DFT results

Calculations on rock-salt HfC (Fm-3m) with GGA-PBE yield a cell volume (Z = 4) of 100.3 Å³ and a volume per atom of 12.54 Å³.